Simulation summary

Calculations on spinel Y2CdSe4 (600 K) with r2SCAN+rVV10 yield a cutoff frequency for 50% of the phonon heat transport of 25 cm⁻¹ and a cutoff frequency for 90% of the phonon heat transport of 95 cm⁻¹.
Calculations on MnInAlSe4 (I-4) (at 300 K) with r2SCAN+rVV10 yield a cutoff frequency for 50% of the phonon heat transport of 34 cm⁻¹ and a cutoff frequency for 90% of the phonon heat transport of 62 cm⁻¹.
Calculations on orthorhombic La2ZnS4 (Pnma, No. 62) (300 K) with r2SCAN+rVV10 yield a cutoff frequency for 50% of the phonon heat transport of 31 cm⁻¹ and a cutoff frequency for 90% of the phonon heat transport of 98 cm⁻¹.
Calculations on orthorhombic Li5NBr2 (Immm, No. 71) (300 K) with r²SCAN yield a cutoff frequency for 50% of the phonon heat transport of 45 cm⁻¹ and a cutoff frequency for 90% of the phonon heat transport of 288 cm⁻¹.
With r²SCAN, we obtain for La3GaO6 (Cmc21) (at 300 K) a cutoff frequency for 50% of the phonon heat transport of 44 cm⁻¹ and a cutoff frequency for 90% of the phonon heat transport of 132 cm⁻¹.
With r²SCAN, we obtain for rhombohedral YBiO3 (R-3, No. 148) (300 K) a cutoff frequency for 50% of the phonon heat transport of 40 cm⁻¹ and a cutoff frequency for 90% of the phonon heat transport of 237 cm⁻¹.
Calculations on hexagonal Cu6GeMoS8 (P63mc, No. 186) (300 K) with r²SCAN yield a cutoff frequency for 50% of the phonon heat transport of 37 cm⁻¹ and a cutoff frequency for 90% of the phonon heat transport of 55 cm⁻¹.